Computed values

NaAl(SO4)2 (#12) / DFT (r2SCAN) / average partial charge on sodium by Bader partitioning 0.92 e / average partial charge on aluminum by Bader partitioning 2.63 e / average partial charge on sulfur by Bader partitioning 4.14 e / average partial charge on oxygen by Bader partitioning -1.48 e
magnesium indium gallium oxide (Mg3InGaO6) (#160), 600 K / DFT (r2SCAN) / median group velocity of heat-carrying phonons along the direction of lowest thermal conductivity 2.6 km s⁻¹ / τ_median of heat carriers along the axis of smallest κ 19 ps
intermetallic Zr5CoPb3 (#193) / DFT (r2SCAN) / size of the spin moment per cobalt atom with spin-orbit interaction included 1.34 Bohr magnetons / total spin moment (SOC included) 0.46 μB per formula unit
promethium zinc phosphide (PmZn3P3) (#194) / DFT (r2SCAN) / dNN(Zn–P) 2.32 Å / dNN(Pm–P) 2.90 Å
barium lanthanum manganese selenide (BaLaMnSe3) (#63) / r2SCAN+rVV10 / magnetization 0.28 T / degree of spin polarisation at the Fermi energy -85 %
intermetallic FeRh6Zn5 (#71) / DFT (r2SCAN) / net magnetic moment μ 0.00 μB per atom
sodium potassium thallium bromide (NaK2TlBr4) (#65) / MACE-MPA-0 (machine-learned potential) / E_f -1.61 eV per atom
As2Te3 (#14), hydrogen in an interstitial position (H_i) / the study of a defect in DD-RSH-CAM (with r2SCAN+rVV10's lattice and size correction) / depth of the defect donor level below the conduction band edge (DD-RSH-CAM functional) 0.64 eV / defect acceptor level above the VBM (DD-RSH-CAM) 0.43 eV / deepest defect level from the nearest band edge (DD-RSH-CAM) 0.43 eV / DD-RSH-CAM formation energy of H_i⁺ at the VBM referenced to H2 gas 1.07 eV
AlGaN (62.5% Al)/GaN heterostructure grown on Al0.625Ga0.375N(10−10) / HSE06 + spin-orbit coupling (remark: this method failed a lab check: barrier for holes) / valence band offset Ev(Al0.625Ga0.375N) − Ev(GaN) -0.552 eV
AuTeH (#2) / r2SCAN+D3(BJ) / lowest zone-center optical phonon frequency (negative if imaginary) 43.64 cm^-1
Pb4O2SBr2 (#12) / MACE-MPA-0 (machine-learned potential) (remark: without LO-TO splitting) / top zone-centre optical mode 404 cm^-1
magnesium cadmium telluride (Mg2CdTe3) (#44), temperature: 600, bands: hse06, carriers: electrons, doping: 19 / AMSET without the carriers' screening of phonons (r2SCAN's bands fitted to HSE06's, with spin-orbit coupling) / AMSET-calculated electron mobility μe at 600 K 94 cm²/(V s) / AMSET-calculated n-type mobility at 600 K along the axis with the second-highest mobility 91 cm²/(V s) / relative contribution of polar optical phonons to electron scattering in the pure crystal at 600 K 96 % / polar optical phonon scattering rate of electrons in the pure crystal at 600 K 98.0 per ps / electron mobility at n = 10¹⁹ cm⁻³ and 600 K (AMSET) 72 cm²/(V s) / electrical conductivity σ calculated with AMSET for 10¹⁹ cm⁻³ electron doping at 600 K 116 S/cm